Computed values

Y2TeS2 in Immm, No. 71 / DFT (r2SCAN) / high-frequency dielectric constant ε∞ (r2SCAN): 6.34
ordered Sn0.5Ge0.5O2 in I4_1md, No. 109 / DFT (r2SCAN) / high-frequency dielectric constant ε∞ (r2SCAN): 4.13
orthorhombic barium digermanide / DFT (r2SCAN) / high-frequency dielectric constant ε∞ (r2SCAN): 11.53
ordered Sb2Se0.75S2.25 in P-1, No. 2 / DFT (r2SCAN) / high-frequency dielectric constant ε∞ (r2SCAN): 12.04
CaSnO3 in R-3 / DFT (r2SCAN) / high-frequency dielectric constant ε∞ (r2SCAN): 3.58
AlInZn3O6 in R3m, No. 160 / DFT (r2SCAN) / high-frequency dielectric constant ε∞ (r2SCAN): 3.86
ThCu2K2S4 in C2/m, No. 12 / DFT (r2SCAN) / high-frequency dielectric constant ε∞ (r2SCAN): 5.33
VMg2N3 in Cmc2_1, No. 36 / DFT (r2SCAN) / high-frequency dielectric constant ε∞ (r2SCAN): 5.69
alpha-VCuO3 / DFT (r2SCAN) / high-frequency dielectric constant ε∞ (r2SCAN): 12.49
tetraphosphorus pentasulfide in P2_1/m, No. 11 / DFT (r2SCAN) / high-frequency dielectric constant ε∞ (r2SCAN): 5.33